First-principles data

Compound & Space group & System & Theory & Result \\
\hline
Cd$_{4}$OS$_{3}$ & Pmn2$_{1}$ & (210) surface & DFT-r2SCAN & surface energy γ 0.48 J m-2 \\
Ca4Mn2O7 & Cmce & - & r²SCAN+U & 3d-projected electron count per Mn site in the occupied bands 5.0; occupied Mn 3d band centre relative to the VBM -3.53 eV; 2p-projected electron count per O site in the occupied bands 5.3; occupied O 2p band centre relative to the VBM -2.77 eV \\
Sr$_{2}$MgIn & P4/mmm & - & DFT-r2SCAN & width of the hyperbolic region 0.00 eV; average interband ε₂ between 800 and 2500 nm 33 \\
Sr$_{2}$Pt$_{4}$SnGe$_{3}$ & P$\bar{4}$m2 & - & DFT-r2SCAN & color coordinate L* 82; a* value 1; CIE 1976 b* coordinate 9; CIELAB chroma C* 9 \\